First-principles data

r²SCAN+rVV10 predicts that monoclinic Au₃Bi₂Sb₂ in C2/m has a unscreened plasma energy of free electrons of 5.89 eV, a least unscreened plasma energy over polarisations of 4.41 eV, a lowest plasmon of 10.58 eV, a plasmonic quality −ε1/ε2 at 633 nm of 0.62, a sunlight absorbed by an opaque piece of 28 % and a daylight through a 10 nm film of 21 %. DFT (r2SCAN) predicts that cubic Na₁₄Ba₁₄CaN₆ in Fm-3m has a shear modulus of 4.4 GPa, a Young's modulus of 11.1 GPa, a Poisson ratio of 0.26, a density of 2.71 g/cm³, a hydrostatic bulk modulus of 7.5 GPa and a universal anisotropy index of 0.23. DFT-PBEsol predicts that tetragonal Sc₂Ni₈ZnAu in P-4m2 has a formation energy of -0.43 eV per atom. DFT (r2SCAN) gives CaAg4ZnIn2 in R-3m a unscreened plasma energy of free electrons of 6.58 eV, a least unscreened plasma energy over polarisations of 5.79 eV, a lowest plasmon of 10.22 eV, a plasmonic quality −ε1/ε2 at 633 nm of 0.80, a sunlight absorbed by an opaque piece of 25 % and a daylight through a 10 nm film of 25 %. r²SCAN with HSE06 band edges gives an Al-on-Ga antisite (Al_Ga) in chalcopyrite Ga₀.₅Al₀.₅As in I-42d (in the growth that favours it most) a formation energy with Fermi level in mid gap of -0.01 eV. r²SCAN with HSE06 band edges predicts that an Al-on-Ga antisite (Al_Ga) in monoclinic GaAl₂N₃ in Cc (in the growth that favours it most) has a formation energy with Fermi level in mid gap of -0.01 eV. DFT (r2SCAN) gives cubic TiW₇(100) in Im-3m (top layer 4 W, then TiW₃ and, on the other side, top layer TiW₃, then 4 W) a mean surface energy of 4.18 J/m² and a mean tensile surface stress averaged over directions of 2.6 N/m. HSE06 with spin–orbit coupling gives triclinic Ag₉GaS₆ in P1 a undoped conductivity over relaxation time (best conducting, 600 K) of 0.0012 ×10¹⁸ per Ω m s, a undoped conductivity over relaxation time (best conducting, 900 K) of 0.040 ×10¹⁸ per Ω m s, a undoped conductivity over relaxation time (second, 600 K) of 0.0011 ×10¹⁸ per Ω m s, a undoped conductivity over relaxation time (second, 900 K) of 0.035 ×10¹⁸ per Ω m s, a undoped conductivity over relaxation time (third, 600 K) of 0.00094 ×10¹⁸ per Ω m s and a undoped conductivity over relaxation time (third, 900 K) of 0.031 ×10¹⁸ per Ω m s. hybrid DFT (HSE06) predicts that triclinic C₁₄H₁₅BrClN₃O₃ in P-1 has a computed least direct gap of 1.84 eV and a computed band gap with spin-orbit coupling of 1.80 eV. r²SCAN with spin–orbit coupling gives monoclinic Ca₂NbN₃ in C2/c a valence spin splitting of 0.00 meV, a valence spin splitting coefficient α of 0.00 eV Å, a conduction spin splitting of 0.00 meV and a conduction spin splitting coefficient α of 0.00 eV Å. r²SCAN+U predicts that FeVO4·H2O in P-1 has a mean electron effective mass of 17.00 electron masses. DFT (r2SCAN) predicts that orthorhombic LuOsB₂ in Pnma has a states at the Fermi level per eV per atom of its element (Lu 5d) of 0.21, a states at the Fermi level per eV per atom of its element (Lu 4f) of 0.012, a states at the Fermi level per eV per atom of its element (Os 5d) of 0.71 and a states at the Fermi level per eV per atom of its element (B 2p) of 0.17. r²SCAN+U gives monoclinic SrV₃O₈ in C2/m a bulk modulus of 60 GPa. DFT (r2SCAN) gives tetragonal Y₂BiO₂ in I4/mmm a shear modulus of 36 GPa and a Young's modulus of 93 GPa. DFT-PBEsol gives orthorhombic Mg₂VSb₃ in Cmc2₁ (on the lattice of Mg2PSb3) a density of states within about 0.4 eV of the Fermi level of 0.718 states/eV per atom, a spin polarisation near the Fermi level of 21.34 % and a largest spin moment on one atom of 1.592 μB. DFT-PBEsol gives tetragonal Cs₂TeCl₂Br₄ in I4/mmm a lowest optical phonon at the zone centre (negative if imaginary) of 21.36 cm⁻¹, a mean electronic relative permittivity of 3.929, a long-wavelength refractive index (mean over directions) of 1.982 and a birefringence (extraordinary less ordinary index) of -0.126. DFT (r2SCAN) gives HfTiRe in P4/nmm a formation energy of -0.27 eV per atom. r²SCAN+U gives beta′-LiNiPO₄ (at 300 K) a frequency below which heat is carried in 100 nm grains (50%) of 117 cm-1 and a frequency below which heat is carried in 100 nm grains (90%) of 245 cm-1. rev-vdW-DF2 predicts that tetragonal Ba₄Cl₃FAt₄ in I-42m has a computed smallest direct gap of 3.310 eV. hybrid DFT (HSE06) gives tetragonal Al₂LaSi₂ in P4/mmm (remark: doubtful: it includes the strain energy of another functional's geometry) a formation energy of -0.44 eV per atom. DFT (r2SCAN) gives Be5Se2Te3 in I-4m2 (remark: without LO-TO splitting) a highest zone-center phonon frequency of 561 cm⁻¹. r²SCAN+rVV10 gives monoclinic PtP₂S₆ in C2 a cohesive energy with spin-orbit coupling of 3.74 eV/atom. r²SCAN+rVV10 gives monoclinic C₁₆H₁₄N₂O₄Pb(010) in C2/c (top layer 2 O, then 2 H and, on the other side, top layer 2 H, then 2 H and C₂N₂) a mean surface energy of 0.22 J/m² and a mean tensile surface stress averaged over directions of 0.1 N/m. strained cells' levels (r²SCAN, without spin-orbit coupling) gives tetragonal Bi₂NiO₄ in P4/ncc (temperature: 600, bands: hse06, carriers: holes, doping: 19) a holes' deformation potential of 1.5 eV. HSEsol+SOC predicts that orthorhombic ordered LaTa₀.₅Nb₁.₅Ru₂ in C222 has a computed band gap of 0.00 eV. DFT (r2SCAN) predicts that orthorhombic ordered Rb₀.₅K₀.₅Fe₂S₃ in Amm2 has a nearest neighbours (Fe–S) of 2.21 Å, a nearest neighbours (K–S) of 3.48 Å and a nearest neighbours (Rb–S) of 3.50 Å. r²SCAN with HSE06 band edges gives Sm on Bi's site in AgBiSCl2 in Cmcm (in the growth that favours it most) a formation energy with Fermi level at valence band top (charge +1) of 0.11 eV, a formation energy with Fermi level at valence band top (charge 0) of 0.48 eV, a formation energy with Fermi level at valence band top (charge -1) of 2.93 eV and a formation energy with Fermi level at valence band top (charge -2) of 4.70 eV. HSE06+D3(BJ) predicts that a two-dimensional crystal of monoclinic ordered Hf₀.₆Ti₀.₄S₀.₈Se₁.₂ in Cm (2 layers) has a computed band gap of 0.83 eV. r²SCAN+rVV10 predicts that Y6Ge2Te3Se in C2/m has a computed band gap of 0.00 eV. HSE06 with spin–orbit coupling predicts that tetragonal BaTe₃ in P-42₁m has a undoped Seebeck coefficient (900 K) of -274 μV/K. r²SCAN+rVV10 predicts that a rhombohedral Bi₂Te₃ (0001)/rhombohedral KNdTe₂ (0001) junction has a work of separation of 0.324 J/m², a shortest distance across of 3.67 Å and an interface dipole of 2.53 eV. DFT (r2SCAN) predicts that orthorhombic Ca₇Ag₂Au₂ in Imm2 has a unscreened plasma energy of free electrons of 3.27 eV, a least unscreened plasma energy over polarisations of 3.06 eV, a lowest plasmon of 4.01 eV, a width of clear window above plasmon of 0.00 eV, a plasmonic quality −ε1/ε2 at 633 nm of 1.4 and a sunlight absorbed by an opaque piece of 29 %.